DFT results

| crystal | symmetry | theory | remark | result |
|---|---|---|---|---|
| cubic Ta-Ag-Co compound TaAgCo4 | F-43m, #216 | DFT-HSE06 | doubtful | conventional cell volume (24 atoms) 327.0 Å³; volume per atom 13.63 Å³ |
| LiSc2Pt | Fm-3m | DFT-r2SCAN | - | unit-cell volume 285.8 Å³; number of atoms in the cell 16 |
| 8H-SiC | P63mc | DFT-HSE06 | - | cell volume V 164.2 Å³; number of formula units Z 8 |
| diamond cubic Si | Fd-3m | RPBE | - | unit cell volume (8 atoms) 166.1 Å³; volume per atom 20.76 Å³ |
| tetragonal MgO6Sr2Te | P4/mmm, #123 | SevenNet-0 (machine-learned potential) | - | volume of the unit cell (Z = 1) 132.6 Å³; volume per atom 13.26 Å³ |
| NaSb | P21/c | PBE0 | - | volume of the conventional unit cell (16 atoms) 476.6 Å³ |
| monoclinic copper silver titanium telluride Cu2Ag2TiTe4 | C2, #5 | PET-OMat-S (machine-learned potential) | - | conventional cell volume (Z = 2) 484.4 Å³; volume per atom 26.91 Å³ |
| tetragonal arsenic(III) oxide (As2O3) | P42/mcm, #132 | DFT-r2SCAN | - | unit cell volume 125.0 Å³; number of atoms in the cell 10 |
| hexagonal iron aluminum germanide Fe3Al2Ge | P63/mmc, #194 | DFT-r2SCAN | - | volume of the unit cell 157.0 Å³; number of atoms in the cell 12; volume per atom 13.08 Å³ |
| cubic Ba4O3Te | Pm-3m, #221 | DFT-r2SCAN | - | volume of the unit cell 230.3 Å³; number of atoms in the cell 8 |
| trigonal AlCNSi | P3m1, #156 | r²SCAN+rVV10 | - | conventional cell volume (Z = 1) 41.40 Å³ |
| orthorhombic Au-Al compound Au3Al5 | Pmmm, #47 | DFT-r2SCAN | - | volume of the conventional unit cell (8 atoms) 129.6 Å³ |
| tetragonal cesium potassium cobalt oxide CsK2CoO2 | I4/mmm, #139 | DFT-r2SCAN | - | conventional cell volume 269.6 Å³; number of formula units Z 2 |
| orthorhombic HgSe4SiSr | Ama2, #40 | r²SCAN+rVV10 | - | conventional cell volume (Z = 4) 761.3 Å³ |
| HBO2 | Pca21 | r²SCAN+rVV10 | - | unit-cell volume (Z = 4) 108.6 Å³ |
| cubic C2N4Sn | Pn-3m, #224 | vdW-DF3-opt2 | - | unit cell volume 393.0 Å³; number of atoms in the cell 14 |
| monoclinic F3Mg2NbO2 | P2/m, #10 | DFT-r2SCAN | - | unit-cell volume 351.0 Å³; number of atoms in the cell 32 |
| orthorhombic potassium scandium hafnium oxide KScHf2O6 | Amm2, #38 | MACE-MPA-0 (machine-learned potential) | - | volume of the unit cell (Z = 2) 281.3 Å³; volume per atom 14.07 Å³ |
| AlGaP2O8 | C2 | vdW-DF | - | unit cell volume 332.4 Å³; number of formula units Z 2 |
| tetragonal Ni-In compound Ni4In5 | I4/mmm, #139 | DFT-HSE06 | - | cell volume V 301.3 Å³; number of atoms in the cell 18 |
| orthorhombic Nb-Os compound Nb11Os | Immm, #71 | DFT-PBEsol | - | volume of the unit cell 410.4 Å³; number of atoms in the cell 24 |
| orthorhombic Cu2GeS2Se | Imm2, #44 | r²SCAN+rVV10 | - | unit cell volume (12 atoms) 229.0 Å³ |
| rhombohedral iron palladium (FePd) | R-3m, #166 | DFT-PBEsol | - | unit cell volume (hexagonal axes, Z = 3) 79.40 Å³ |
| monoclinic sodium indium chloride Na2In3Cl5 | C2/m, #12 | r²SCAN+SOC | - | unit cell volume 553.3 Å³; number of atoms in the cell 20; volume per atom 27.66 Å³ |
| trigonal O8P2SrZr | P-3, #147 | DFT-r2SCAN | - | cell volume 168.1 Å³; number of formula units Z 1 |
| monoclinic Mo-W-Ru-Ni compound Mo2WRu3Ni6 | C2/m, #12 | HISS | - | volume of the conventional unit cell (Z = 2) 291.1 Å³ |
| CaMgMo2Se8 | I-4 | DFT-PBEsol | - | unit-cell volume (Z = 2) 606.5 Å³ |
| cubic lithium thallium aluminum chloride LiTl2AlCl6 | Fm-3m, #225 | DFT-HSE06 | - | volume of the conventional unit cell 957.9 Å³; number of atoms in the cell 40 |
| rock-salt sodium hydride | - | PET-OMAD-S (machine-learned potential) | - | conventional cell volume 110.3 Å³; number of formula units Z 4 |
| orthorhombic CCr3P | Cmcm, #63 | SevenNet-0 (machine-learned potential) | - | cell volume V 213.1 Å³; number of formula units Z 4; volume per atom 10.65 Å³ |
| cubic copper zinc oxide Cu2ZnO4 | Fd-3m, #227 | DFT-PBEsol | - | unit cell volume 568.4 Å³; number of atoms in the cell 56; volume per atom 10.15 Å³ |
| Ti2MnIr2PdIn2 | P-4m2 | DFT-r2SCAN | - | unit cell volume (Z = 1) 124.0 Å³; volume per atom 15.50 Å³ |